Simulation summary

Calculations on Zr₂TiMnAl₃ (#183) with SevenNet-l3i5 (machine-learned potential) (remark: doubtful: this method may have relaxed the cell to another structure than the given one) yield a unit-cell volume (Z = 1) of 124.4 Å³ and a volume per atom of 17.78 Å³.
With MACE-MPA-0 (machine-learned potential), we obtain for SnSi₅C₆ (#156) a volume of the conventional unit cell of 137.3 Å³, a number of atoms in the cell of 12 and a volume per atom of 11.44 Å³.
With PET-OMat-S (machine-learned potential), we obtain for Ga₂AlAs₃ (#156) a unit cell volume (6 atoms) of 142.3 Å³.
Calculations on Tl4BiBr7 (C2/m) with r2SCAN+rVV10 yield a volume of the conventional unit cell (24 atoms) of 825.8 Å³.
With PBEsol, we obtain for Pd2CuZn5 (I4/mmm) a conventional cell volume of 214.1 Å³ and a number of formula units Z of 2.
Calculations on KBeP (#187) with PBEsol yield a cell volume of 61.10 Å³, a number of formula units Z of 1 and a volume per atom of 20.37 Å³.
Calculations on Y₅C (#166) with PBEsol yield a unit cell volume (hexagonal axes, 18 atoms) of 482.4 Å³.
With MACE-MPA-0+D3(BJ) (machine-learned potential), we obtain for NaAlO₂ (sodium aluminate) (#122) a unit cell volume (16 atoms) of 197.5 Å³.
With PET-OMAD-S (machine-learned potential), we obtain for Hf₃ZrP₄ (#156) a unit cell volume of 141.5 Å³ and a number of formula units Z of 1.
Calculations on LiCuAg₂ZrSe₄ (#111) with PBEsol yield a unit cell volume (9 atoms) of 212.5 Å³.
With PBE, we obtain for Pb₂GeSi₃C₆ (#157) a unit cell volume of 159.2 Å³ and a number of formula units Z of 1.
With r2SCAN+SOC, we obtain for Ga₄AlN₄As (#119) a cell volume V of 260.0 Å³, a number of formula units Z of 2 and a volume per atom of 13.00 Å³.
With PBE+U, we obtain for AgMnNbO₄ (#91) a conventional cell volume (Z = 4) of 381.4 Å³.
With MACE-MPA-0 (machine-learned potential), we obtain for Ba2ZrTaO6 (P4/mmm) a volume of the conventional unit cell (10 atoms) of 147.6 Å³.
Calculations on Sr₂YTaO₆ (strontium yttrium tantalate) (#14) with BLYP yield a unit-cell volume (Z = 2) of 295.2 Å³.
With HSE06, we obtain for Li6NI3 (P-3m1) a conventional cell volume (10 atoms) of 196.8 Å³ and a volume per atom of 19.68 Å³.
With r2SCAN+U, we obtain for MnGe(BO3)2 (R-3) a unit cell volume (hexagonal axes) of 276.0 Å³, a number of atoms in the cell of 30 and a volume per atom of 9.200 Å³.
With LDA, we obtain for ordered YSc₀.₅Ga₀.₅N₂ (#47) a unit cell volume of 99.09 Å³ and a number of atoms in the cell of 8.
Calculations on CuCd₃Os₄O₁₃F (#8) with r2SCAN+U yield a volume of the unit cell of 521.8 Å³, a number of atoms in the cell of 44 and a volume per atom of 11.86 Å³.
Calculations on UPdSb₂ (#129) with MS0 (remark: not the ground state) yield a cell volume (8 atoms) of 178.0 Å³ and a volume per atom of 22.25 Å³.
With r2SCAN+rVV10, we obtain for Cs₃HgH₄F (#140) a unit cell volume of 817.6 Å³ and a number of formula units Z of 4.
With PBE, we obtain for half-Heusler HfPdSn a conventional cell volume of 256.9 Å³, a number of atoms in the cell of 12 and a volume per atom of 21.41 Å³.
With r2SCAN0, we obtain for LaOBr (lanthanum oxybromide) (#129) a conventional cell volume (Z = 2) of 130.1 Å³ and a volume per atom of 21.69 Å³.
With PET-OMat-S (machine-learned potential), we obtain for AgCu (#194) a volume of the conventional unit cell (4 atoms) of 67.99 Å³.